Simulation summary

r2SCAN meta-GGA run on cubic MgNbFe4 (F-43m, No. 216) finished: Mg atomic magnetic moment μ(Mg) = -0.15 Bohr magnetons, Nb atomic magnetic moment μ(Nb) = -1.16 Bohr magnetons, Fe atomic magnetic moment μ(Fe) = 2.36 Bohr magnetons